A $\mathrm{Mg_{Li}}$ center in Li$_{4}$UO$_{5}$ in I4/m (under the most favorable growth conditions for the defect) was studied in r2SCAN with HSE06 band edges, where its formation energy with Fermi level at valence band top (charge +1) equals -2.48 eV and its formation energy with Fermi level at valence band top (charge 0) equals 0.38 eV.
C$_{9}$H$_{10}$O$_{2}$ in P2$_{1}$ was studied in r2SCAN+rVV10, where its bulk over shear modulus equals 2.22, its longitudinal sound speed equals 3.83 km/s, its transverse sound speed equals 2.03 km/s, its mean sound speed equals 2.27 km/s, its Debye temperature equals 328 K and its minimum lattice thermal conductivity equals 1.0 W/(m K).
Within r2SCAN+rVV10, Pt(SO4)2 in C2/m (at 300 K) is found to have a median speed (heat carriers along the worst direction) of 1.0 km/s.
MgPt$_{2}$Al in P4/mmm ([001] axis strained uniaxially by +1%) was studied in HSE06, where its density of states within about 0.2 eV of the Fermi level equals 0.205 states/eV per atom and its mean Fermi velocity equals 10.01 10⁵ m/s.
Free carriers (electrons) in Ba$_{3}$InB$_{9}$O$_{18}$ in P6$_{3}$/m was studied in HSE06+SOC, where its Seebeck coefficient at 300 K (doping 1e+18 per cm³) equals -427 μV/K, its Seebeck coefficient at 300 K (doping 1e+19 per cm³) equals -234 μV/K and its Seebeck coefficient at 300 K (doping 1e+21 per cm³) equals -13 μV/K.
Within r2SCAN, CsAcNb2O7 in P4/mmm is found to have a mean electron effective mass of 0.57 electron masses.
Within r2SCAN+SOC, positive charge carriers (holes) in ordered Mg$_{0.5}$Hg$_{0.5}$Se in Pmn2$_{1}$ (remark: The undoped crystal's own electrons and holes change the coefficient by 10 μV/K or more up to 10¹⁸ per cm³ at 900 K, and the second set's often at heavier doping and lower temperature too. Those values hang on the gap, and on giving electrons and holes the same relaxation time. r2SCAN usually makes a gap too narrow. HSE06 gives these bands a gap of 1.28 eV) is found to have a Seebeck coefficient at 900 K (doping 1e+18 per cm³) of 493 μV/K, a Seebeck coefficient at 900 K (doping 1e+19 per cm³) of 436 μV/K, a Seebeck coefficient at 900 K (doping 1e+20 per cm³) of 250 μV/K and a Seebeck coefficient at 900 K (doping 1e+21 per cm³) of 110 μV/K.
Si$_{0.7}$Mg$_{0.25}$Y$_{0.05}$O$_{1.725}$ glass was studied in HSE06 (remark: a learned potential made the glass), where its theoretical gap with tail states equals 5.494 eV.